Calculated properties

Task: estimate the r2SCAN result for RhPd3Pt3 (space group R-3).
Answer: calculated E_gap 0.00 eV

Task: estimate the rVV10 result for SnGeSeTe (space group Pmn21) (remark: without LO-TO splitting).
Answer: highest optical phonon frequency at Γ 169 cm⁻¹

Q: What does MACE-MPA-0 (machine-learned potential) give for Cu3NiTeSe3 (space group R3m)?
A: The bulk modulus B is 23 GPa.

Q: What does r2SCAN give for LaCr4C4 (space group I4/m)?
A: The bulk modulus B is 176 GPa.

Task: estimate the r2SCAN result for Ca3YAl8 (space group R3m).
Answer: (ρλ)_max (worst transport axis) 16.9 ×10⁻¹⁶ Ω m²

Q: What does r2SCAN give for the (011) BaY2MgO5 surface (space group Pnma)?
A: The E_surf is 1.27 J/m².

Task: estimate the PBEsol+DMFT result for the (100) surface of Fe3PtNi2 (space group Pmma) (3.6 Å film).
Answer: maximum dynamically screened moment of a d shell in the paramagnetic state 2.795 μB and largest instantaneous d-shell magnetic moment 2.931 μB

Task: estimate the r2SCAN result for Y2CF2 (space group P-3m1).
Answer: band center of the strongest IR absorption 361 cm⁻¹, band strength A of the most intense IR absorption 2502 km/mol, combined IR intensity of all vibrational modes 5647 km/mol and largest ωLO among the polar modes 589 cm⁻¹

Task: estimate the r2SCAN+rVV10 result for Bi3GaS6 (space group Cmc21).
Answer: calculated Eg (nonpolar reference) 0.58 eV

Q: What does r2SCAN give for Ra2YPuO6 (space group Fm-3m)?
A: The E above hull is 0.0 meV/atom, the cohesive energy is 6.04 eV atom⁻¹, the calculated density is 8.67 g/cc and the heat of formation with spin-orbit effects included is -3.352 eV atom⁻¹.

Q: What does r2SCAN give for filled skutterudite EuRu4P12?
A: The dNN(P–P) is 2.28 Å, the shortest Ru–P bond length is 2.36 Å and the shortest Eu–P bond length is 3.12 Å.

Task: estimate the HSE06 result for the 1s core orbital of oxygen in tetragonal BaWO4.
Answer: EB referred to the valence-band maximum (VBM) 526.50 eV

Q: What does r2SCAN+rVV10 give for P-3m1 AgScSe2(10-10) on P-3m1 La2O3(0001), fit 2?
A: The work of interfacial separation is 1.38 J/m², the minimum interfacial distance is 1.96 Å and the interface dipole potential step ΔV is 1.59 eV.

Task: estimate the r2SCAN result for SrAu2Sn2 (space group P21/m).
Answer: average DOS within approximately ±0.2 eV of the Fermi level 0.408 states/eV per atom

Q: What does rev-vdW-DF2 give for Tl2Hg3Te4 (space group C2/c)?
A: The cell parameter a is 12.787 Å, the b is 7.510 Å, the lattice constant c is 13.860 Å and the interaxial angle β is 118.02 deg.

Q: What does HSE06 give for Sr3AsClBr2 (space group P4/mmm)?
A: The calculated min. direct gap is 2.319 eV and the direction-averaged hole mass mh (harmonic mean) is 0.407 m0.

Q: What does r2SCAN give for a neutral Pt antisite on the Cu site (Pt_Cu) in BaPtCu (space group P-6m2) (relative to the pure elements, supercell of 24 atoms)?
A: The formation energy E_f is -0.81 eV.

Q: What does PET-MAD-S 1.6 (machine-learned potential) give for K5AgO2Se (space group P4/mmm)?
A: The bulk modulus B is 27 GPa.

Task: estimate the r2SCAN with independent particles and HSE06's gap, at 589 nm result for cubic BaZrO3 (space group Pm-3m).
Answer: birefringence at 589 nm (if below the direct band gap) 0.000 and index of refraction at λ = 589 nm (if hν is below the direct bandgap) 2.08

Task: estimate the PBEsol result for Hf3P4 (space group I-43d).
Answer: Poisson's ratio (Voigt–Reuss–Hill average) 0.253, isotropic aggregate VP 5.291 km s⁻¹, polycrystalline transverse sound velocity 3.042 km s⁻¹ and Debye temperature (elastic) 394.5 K

Q: What does r2SCAN+rVV10 with HSE06 band edges give for Ba on In's site in BaIn2Se4 (space group Fddd) (site 32h at 0.09 0.3 0.25) (remark: further charges may be stable)?
A: The zero-phonon energy for electron capture at a centre of charge 0 is 1.64 eV, the reorganisation energy λ for electron capture by a centre of charge 0 is 0.52 eV, the mean energy of the phonons coupled to electron capture by a center of charge 0 is 18 meV, the Huang–Rhys factor S (lower bound, electron capture, q = 0) is 28.2, the configuration-coordinate crossing-point barrier for electron capture by the 0 charge state is 0.60 eV and the emission maximum assuming radiative electron capture by a center of charge 0 is 1.12 eV.

Task: estimate the r2SCAN shifted to the HSE06 gap+SOC result for RbBiIF3 (space group C2/m).
Answer: index of refraction at 589 nm almost perpendicular to the ab-plane 1.97, n (λ = 589 nm, E at 9° to a) 2.04 and refractive index along the b axis at 589 nm 2.13

Q: What does r2SCAN+rVV10 give for CuGe2Sb2 (space group P-3m1)?
A: The calculated E_gap is 0.00 eV.

Task: estimate the r2SCAN+rVV10 result for a-Se51Si49 (remark: a learned potential made the glass).
Answer: constant-volume specific heat (harmonic approximation, 100 K) 0.233 J/(g K), constant-volume specific heat (harmonic approximation, 150 K) 0.303 J/(g K), constant-volume specific heat (harmonic approximation, 200 K) 0.350 J/(g K), constant-volume specific heat (harmonic approximation, 250 K) 0.381 J/(g K), constant-volume specific heat (harmonic approximation, 300 K) 0.402 J/(g K) and constant-volume specific heat (harmonic approximation, 400 K) 0.425 J/(g K)